Task: estimate the GGA-PBEsol result for scheelite-type BaMoO<sub>4</sub> (+1.6% uniaxial strain along [100]).
Answer: lowest optical phonon at the zone centre (negative if imaginary) 75.59 cm⁻¹, mean electronic relative permittivity 3.661 and long-wavelength refractive index (mean over directions) 1.913

Q: What does MACE-MPA-0 (machine-learned potential) give for NaAlS2 (space group R-3m)?
A: The lowest optical phonon at the zone centre (negative if imaginary) is 146.8 cm⁻¹.

Task: estimate the HSE12s result for SrTaIr (space group P4/nmm).
Answer: lowest optical phonon at the zone centre (negative if imaginary) 79.42 cm⁻¹

Task: estimate the HSE result for MgPt<sub>2</sub>Al (space group P4/mmm, tetragonal).
Answer: lowest optical phonon at the zone centre (negative if imaginary) 75.54 cm⁻¹

Q: What does r²SCAN give for MgLa2ZrO6 (space group R-3) (on the lattice of MgLa2TiO6)?
A: The lowest optical phonon at the zone centre (negative if imaginary) is -56.21 cm⁻¹.

Q: What does PET-OMat-S (machine-learned potential) give for AuGeP (space group P3m1)?
A: The lowest optical phonon at the zone centre (negative if imaginary) is 110.7 cm⁻¹.

Q: What does SG4 give for Cu3Au-type Pd<sub>3</sub>Sn (+1.5% biaxial strain in the (111) plane, other dimensions held)?
A: The lowest optical phonon at the zone centre (negative if imaginary) is 106.2 cm⁻¹.

Task: estimate the MEAM (force field) result for fluorite-type PtAl2 (space group Fm-3m) (-1.2% uniaxial strain along [001]).
Answer: lowest optical phonon at the zone centre (negative if imaginary) 339.4 cm⁻¹

Q: What does GGA-PBEsol give for YFe<sub>2</sub> (space group Fd-3m, cubic)?
A: The lowest optical phonon at the zone centre (negative if imaginary) is 151.5 cm⁻¹.

Task: estimate the HSE06+D3 result for SbSBr (space group C2/m, monoclinic) (at 8 GPa).
Answer: lowest optical phonon at the zone centre (negative if imaginary) 63.69 cm⁻¹

Q: What does GGA-PBEsol give for Pb<sub>3</sub>MgS<sub>4</sub> (space group Cmmm, orthorhombic)?
A: The lowest optical phonon at the zone centre (negative if imaginary) is 38.08 cm⁻¹, the onset of strong absorption (10 per μm) is 1.762 eV, the reflectance at 589 nm is 43.49 %, the refractive index at 589 nm is 4.672, the refractive index at 193 nm is 1.192 and the extinction coefficient at 193 nm is 1.636.

Q: What does SevenNet-l3i5 (machine-learned potential) give for ordered In<sub>0.25</sub>Ga<sub>0.75</sub>P<sub>0.25</sub>Sb<sub>0.5</sub>As<sub>0.25</sub> (space group Pmm2, orthorhombic) (-1% uniaxial strain along [001])?
A: The lowest optical phonon at the zone centre (negative if imaginary) is 56.43 cm⁻¹.